- Zn2SnSiAs4 (I-4), Ni_Sn defect, in the growth that favours it most: r2SCAN with HSE06 band edges (remark: further charges may be stable) energy of defect formation with the Fermi level at the gap centre 1.40 eV
- Bi2S6O21 (P-1), N on O's site, site 2i at 0.27 0.72 0.44, in the growth that favours it most: r2SCAN+rVV10 with HSE06 band edges energy of defect formation with the Fermi level at the gap centre 2.07 eV
- BaAl2Te4 (P4/nbm), Mg on Al's site, site 2d at 0.75 0.25 0.5, in the growth that favours it most: r2SCAN+rVV10 with HSE06 band edges (remark: further charges may be stable) energy of defect formation with the Fermi level at the gap centre 0.27 eV
- CdZn4Te4Se (Imm2), Al_Zn defect, site 4d at 0 0.4 0.03, in the growth that favours it most: r2SCAN+rVV10 with HSE06 band edges energy of defect formation with the Fermi level at the gap centre 0.25 eV
- ZnP2S6 (C2/c), V_S defect, site 8f at 0.13 0.29 0.1, in the growth that favours it most: r2SCAN with HSE06 band edges (remark: further charges may be stable) energy of defect formation with the Fermi level at the gap centre 1.27 eV
- luzonite-type In3GaAs4 (P-43m), In_Ga defect, in the growth that favours it most: r2SCAN+rVV10 with HSE06 band edges (remark: Its formation energy is below zero at every Fermi level, so either the crystal takes up this defect in bulk, or a competing phase that would limit it isn't listed) energy of defect formation with the Fermi level at the gap centre -0.12 eV
- AgZnInTe3 (Cm), Pm on Ag's site, in the growth that favours it most: r2SCAN+rVV10 with HSE06 band edges (remark: further charges may be stable) energy of defect formation with the Fermi level at the gap centre 2.53 eV
- CdBeTe2 (I-42d), V_Be defect, in the growth that favours it most: r2SCAN+rVV10 with HSE06 band edges (remark: further charges may be stable) energy of defect formation with the Fermi level at the gap centre 0.06 eV